Calculated properties

- TiGe (F-43m): DFT (LDA) unit cell volume (Z = 4) 184.5 Å³
- LiMgIrO4 (#74): DFT-r2SCAN unit cell volume (Z = 4) 307.2 Å³
- Ti2Ir2Co2MgGa (#115): PET-OMat-S (machine-learned potential) unit cell volume (Z = 1) 110.8 Å³
- ScIn3O3 (#164): DFT-r2SCAN unit cell volume 234.9 Å³, number of formula units Z 2, volume per atom 16.78 Å³
- K2SiAs2 (#72): DFT-r2SCAN unit cell volume (20 atoms) 592.4 Å³
- Ba3TiO5 (#140): DFT-r2SCAN unit cell volume 635.4 Å³, number of atoms in the cell 36
- rhombohedral PbZrO3 (#161): DFT (LDA) unit cell volume (hexagonal axes, 30 atoms) 411.6 Å³
- Na2UF8 (#139): DFT-r2SCAN unit cell volume 316.3 Å³, number of atoms in the cell 22
- W2Nb2VCr3C6 (#6): MACE-MPA-0 (machine-learned potential) unit cell volume 147.9 Å³, number of atoms in the cell 14, volume per atom 10.57 Å³
- LiAg2Ge (#225): PET-OMat-S (machine-learned potential) unit cell volume (16 atoms) 266.7 Å³
- MnFe6 (#187): DFT-r2SCAN unit cell volume (Z = 1) 86.94 Å³, volume per atom 12.42 Å³
- Na4Au3Ga (#140): DFT-r2SCAN unit cell volume (32 atoms) 697.0 Å³